Simulation summary

When AsO4Ta (P-1, No. 2) is calculated with r²SCAN, the energy above the convex hull is 24 meV/atom, the cohesive energy Ec is 6.01 eV atom⁻¹, the ρ_calc is 6.51 g/cm3 and the formation energy E_f calculated with spin–orbit coupling (SOC) is -2.304 eV atom⁻¹.

We ran r2SCAN+U on NiAsO4·H2O (C2/c, No. 15) and found that its energy above the convex hull is 65 meV/atom and its ρ_calc is 4.02 g/cm3.

We ran r²SCAN on Mg2C3 (C2/m) and found that its energy above the convex hull is 112 meV/atom, its cohesive energy Ec is 5.14 eV atom⁻¹ and its ρ_calc is 2.59 g/cm3. Experimentally, Mg2C3 (C2/m) has a density of 2.58 g/cm³ (β, monoclinic).

We ran r2SCAN+U on Fe4O4(AsO4)3 (P-43m) and found that its energy above the convex hull is 208 meV/atom and its ρ_calc is 2.48 g/cm3.

When Na2NpTe3 (C2/m, No. 12) is calculated with r2SCAN+rVV10, the energy above the convex hull is 10 meV/atom, the cohesive energy Ec is 3.61 eV atom⁻¹, the ρ_calc is 5.80 g/cm3 and the formation energy E_f calculated with spin–orbit coupling (SOC) is -1.158 eV atom⁻¹.

When Na2O2PdRb (Pnnm, No. 58) is calculated with r²SCAN, the energy above the convex hull is 86 meV/atom, the cohesive energy Ec is 3.17 eV atom⁻¹ and the ρ_calc is 3.98 g/cm3.

When CaF11Sn2 (Ibam, No. 72) is calculated with r²SCAN, the energy above the convex hull is 64 meV/atom, the cohesive energy Ec is 4.08 eV atom⁻¹, the ρ_calc is 3.56 g/cm3 and the formation energy E_f calculated with spin–orbit coupling (SOC) is -2.770 eV atom⁻¹.

When orthorhombic OPb is calculated with r2SCAN+rVV10, the energy above the convex hull is 0.0 meV/atom, the cohesive energy Ec is 4.24 eV atom⁻¹, the ρ_calc is 9.64 g/cm3 and the formation energy E_f calculated with spin–orbit coupling (SOC) is -1.150 eV atom⁻¹. As measured, it has a cohesive energy of 3.4134 eV per atom (yellow, 0 K), a density of 9.52 g/cm³ (massicot, β) and a formation enthalpy of -52.07 kcal/mol, or -1.129 eV/atom (yellow, orthorhombic, 298 K).

When RbKTeO3 (P-3) is calculated with r²SCAN, the energy above the convex hull is 0.0 meV/atom, the cohesive energy Ec is 3.69 eV atom⁻¹, the ρ_calc is 3.90 g/cm3 and the formation energy E_f calculated with spin–orbit coupling (SOC) is -1.621 eV atom⁻¹.

We ran r²SCAN on Ag2ZrF6 (P42/mnm) and found that its energy above the convex hull is 53 meV/atom, its cohesive energy Ec is 4.60 eV atom⁻¹ and its ρ_calc is 4.64 g/cm3.

When C14H18N3OP (Cmc21, No. 36) is calculated with r2SCAN+rVV10, the energy above the convex hull is 137 meV/atom, the cohesive energy Ec is 4.79 eV atom⁻¹ and the ρ_calc is 1.39 g/cm3.

We ran r2SCAN+rVV10 on C10H9N3O4 (P-1, No. 2) and found that its energy above the convex hull is 417 meV/atom, its cohesive energy Ec is 4.90 eV atom⁻¹ and its ρ_calc is 1.63 g/cm3.